Calculated properties

compound & space group & system & method & remark & result & measured \\
\hline
AgSbTe & Pnma & temperature: 300 & HSE06 & - & phonon thermal conductivity along c at 300 K from Boltzmann transport calculations with the HSE06 hybrid functional 1.22 W/(m·K) & - \\
VNiSi$_2$ & Pnma & - & r2SCAN & - & mean atomic volume 12.1 Å³ per atom & - \\
La$_2$MoO$_6$ & I4$_1$/acd & native oxygen interstitial (O$_{\mathrm{i}}$) & r2SCAN with HSE06 band edges & - & no-phonon line energy for electron trapping by the defect in charge state +1 3.04 eV; lattice relaxation energy for electron capture by the +1 charge state 1.33 eV; emission peak energy for radiative electron capture in charge state +1 1.71 eV; 300 K emission peak width (FWHM) for capture of a CBM electron by the +1 charge state 0.71 eV & - \\
CsBeAlTe$_2$Se & C222$_1$ & - & r2SCAN+rVV10 & - & computed band-gap energy 2.44 eV & - \\
Sn$_5$Si$_2$C & P3m1 & at a pressure of 2 GPa & PBEsol & - & lowest zone-centre optic mode frequency (negative when imaginary) 27.72 cm^-1 & - \\
(110)-oriented Ni$_3$Te$_2$Se$_4$ surface & C2/m & 14.4 Å thin film & r2SCAN & - & electronic density of states near the Fermi level (within about 0.2 eV) 0.618 states/eV per atom & - \\
rock-salt PbTe & Fm-3m & - & r2SCAN with spin–orbit coupling & The undoped crystal's own electrons and holes change the coefficient by 10 μV/K or more up to 10¹⁸ per cm³ at 300 K, up to 10¹⁹ at 600 K and up to 10²⁰ at 900 K, and the second set's often at heavier doping and lower temperature too. Those values hang on the gap, and on giving electrons and holes the same relaxation time. r2SCAN usually makes a gap too narrow. HSE06 gives these bands a gap of 0.19 eV & intrinsic Seebeck coefficient at 300 K with DOS scattering -84 uV/K; intrinsic Seebeck coefficient at 600 K with DOS scattering -87 uV/K; intrinsic Seebeck coefficient at 900 K with DOS scattering -72 uV/K & - \\
Ru$_2$TiAl & P4/mmm & - & r2SCAN & - & plasma energy ħω_p 5.11 eV; RMS Fermi velocity 4.69 ×10⁵ m/s; figure of merit ρ$_{0λ}$ 10.2 ×10⁻¹⁶ Ω m²; lowest Drude plasma frequency 4.51 eV; largest principal value of ω$_p$ 5.38 eV; ρλ product along the best axis 9.65 ×10⁻¹⁶ Ω m² & - \\
NaCoNp$_2$S$_4$ & Cmcm & - & r2SCAN & - & convex hull distance ΔE$_{hull}$ 85 meV/atom; cohesive energy 4.92 eV/atom; density ρ 6.15 g/cm3 & - \\
ordered ScTe$_{0.5}$S$_{0.5}$ & R3m & - & HSE06 & - & computed band-gap energy 0.00 eV & - \\
SrPdZnGa & R3m & - & PBEsol & - & lowest zone-centre optic mode frequency (negative when imaginary) 75.12 cm^-1; basal-plane resistivity due to electron-phonon scattering at 300 K 21.96 micro-ohm cm; phonon resistivity ρ$_{ph}$ parallel to c at T = 300 K 92.30 micro-ohm cm; total EPC strength λ 0.585; electron mean free path (EMFP) at 300 K 6.877 nm & - \\
double perovskite Eu$_2$HoTaO$_6$ & - & evaluated at temperature T = 600 K & r2SCAN & - & median mean free path of heat-carrying phonons 16 nm; median v$_g$ of heat-carrying phonons 2.4 km s⁻¹; thermal-conductivity-weighted median phonon lifetime 6.0 ps & - \\
Cd$_2$Pb$_2$AsP$_2$Sb & C2 & - & r2SCAN & - & electronic density of states near the Fermi level (within about 0.2 eV) 0.032 states/eV per atom & - \\
interface between Mo(110) and corundum-type In$_2$O$_3$(0001) & - & - & r2SCAN+rVV10 & this method failed a lab check: a work of adhesion's change between two substrates & interfacial work of separation 1.89 J/m2; W$_{adh}$ (upper limit 2 × metal surface energy) 1.89 J/m2; wetting angle 116 ° & - \\
KTlBr2 & P4/mmm & - & r2SCAN+rVV10 & - & stiffness coefficient c$_{11}$ 30.4 GPa; stiffness coefficient c$_{12}$ 23.6 GPa; stiffness coefficient c$_{13}$ 5.4 GPa; stiffness coefficient c$_{33}$ 49.3 GPa; stiffness coefficient c$_{44}$ 3.2 GPa; stiffness coefficient c$_{66}$ 21.5 GPa & - \\
Mg$_5$Zn$_6$ & Cmmm & - & r2SCAN & metallic, and in good metals electrons carry most of the heat & bulk modulus divided by modulus of rigidity 1.60; longitudinal sound velocity 4.96 km s⁻¹; transverse wave speed c$_T$ 2.89 km s⁻¹; average sound speed v$_{avg}$ 3.21 km s⁻¹; Debye temperature 369 K; lower limit of lattice thermal conductivity 0.89 W/(m·K) & - \\
SrRhAl$_4$ & Pmma & - & r2SCAN & - & E$_f$ -0.60 eV/atom & - \\
Fm-3m Li3Sb(110) on Fm-3m NaI(110), fit 3 & - & - & r2SCAN+rVV10 & - & interfacial work of separation 0.711 J/m2; minimum interfacial distance 2.94 Å; interface dipole (ID) 1.37 eV & - \\
NaBaAgPbSe$_4$ & I$\bar{4}$ & - & TM & - & harmonic mean of the directional hole effective masses 1.282 mₑ & - \\
(0001)-oriented Bi$_4$As$_2$S$_3$ surface & P$\bar{3}$m1 & top layer S, then Bi & r2SCAN+rVV10 & - & outward displacement of the outermost S atoms relative to the slab centre 0.00 Å & - \\
sphalerite zinc selenide & - & molybdenum substituting for zinc (Mo$_{\mathrm{Zn}}$) & r2SCAN with HSE06 band edges & - & unpaired-electron count n$_{unp}$ at a net charge of +2 2; unpaired-electron count n$_{unp}$ at a net charge of +1 3 & - \\
Sc$_2$GeTe$_4$ & C2/m & tellurium-on-germanium antisite (Te$_{\mathrm{Ge}}$), at the chemical potential limit most favorable to the defect & r2SCAN+rVV10 with HSE06 band edges & further charges may be stable & formation energy at the VBM for charge state +2 0.66 eV; formation energy at the VBM for charge state +1 1.08 eV; formation energy at the VBM for charge state 0 1.39 eV; formation energy at the VBM for charge state -1 1.98 eV; formation energy at the VBM for charge state -2 2.48 eV & - \\
Mn$_2$CrSe$_3$S & Cm & evaluated at temperature T = 600 K & r2SCAN & - & 3rd-order/2nd-order force ratio in percent for thermal displacements with classical statistics 29; percentage of the inverse lifetime of heat-carrying phonons due to four-phonon collisions 11; coherence contribution to lattice thermal conductivity in percent 23 & - \\
Ho$_2$RhIn$_8$ & P4/mmm & - & r2SCAN & - & interband contribution to ε$_2$ at 0.5 eV 44; interband contribution to ε$_2$ at 0.75 eV 39; interband contribution to ε$_2$ at 1 eV 43; interband contribution to ε$_2$ at 1.25 eV 38; interband contribution to ε$_2$ at 1.5 eV 34; interband contribution to ε$_2$ at 2 eV 27 & - \\
paraelectric barium aluminate & - & - & rigid-ion Morse (force field) & - & lowest zone-centre optic mode frequency (negative when imaginary) 52.95 cm^-1 & - \\
Sr2TaWO6 & I4/m & - & r2SCAN & - & density ρ 8.14 g/cm3; energy above the convex hull of competing phases 146 meV/atom; cohesive energy 6.53 eV/atom & - \\
Tl2MoBr4Cl2 & C2/m & - & r2SCAN+U+rVV10 & - & Tl-site V$_{zz}$ 1.19 ×10²¹ V/m²; (V$_{xx}$ − V$_{yy}$)/V$_{zz}$ at the Tl site 0.99; Mo-site V$_{zz}$ -10.8 ×10²¹ V/m²; (V$_{xx}$ − V$_{yy}$)/V$_{zz}$ at the Mo site 0.52; Mo quadrupolar coupling constant C$_Q$ (absolute value) 5.72 MHz; highest Mo NQR frequency 1.64 MHz & - \\
rhombohedral LaAlO3 & R-3c & - & r2SCAN & - & lattice thermal conductivity along the a axis at 300 K from the Boltzmann transport equation with r2SCAN 9.20 W/(m·K); component of the lattice thermal conductivity tensor along b at 300 K (DFT-r2SCAN, BTE) 9.20 W/(m·K); κ$_{ph}$ ∥ c (300 K, BTE, r2SCAN) 11.50 W/(m·K); mean free path above which phonons carry half of the heat at 300 K (Boltzmann transport, r²SCAN) 4.2 nm; isotopically pure average lattice thermal conductivity at 300 K (r2SCAN, BTE) 9.97 W/(m·K); four-phonon scattering fraction for heat-carrying modes at 300 K from the Boltzmann transport equation with r2SCAN 9.3 % & thermal conductivity = 0.32 W/(cm K) (single crystal, substrate at superconducting YBCO bolometer operating temperature) \\
KNiP$_3$O$_9$ & R3 & - & r2SCAN+U and HSE06 & - & strongest infrared line wavenumber 1254 cm^-1; integrated molar absorption coefficient of the strongest IR band 2697 km/mol; ΣI_IR 8868 km/mol; highest polar LO phonon frequency 1322 cm^-1 & - \\
Sr$_3$Au$_4$Al$_2$ & C2/m & - & r2SCAN & - & stiffness coefficient c$_{44}$ 15.6 GPa; stiffness coefficient c$_{55}$ 19.5 GPa; stiffness coefficient c$_{66}$ 22.0 GPa; stiffness coefficient c$_{15}$ 2.8 GPa; stiffness coefficient c$_{25}$ -3.7 GPa; stiffness coefficient c$_{35}$ -3.3 GPa & - \\
Mg(VO)$_4$(PO$_4$)$_4$ & P1 & - & r2SCAN+U & - & magnetic moment 0.07 μB per atom & - \\
YAl & Cmcm & - & HSE03 & doubtful: it relaxed to a cell whose proportions differ from the given one's by over 8%; without LO-TO splitting & top zone-centre optical mode 322 cm^-1 & - \\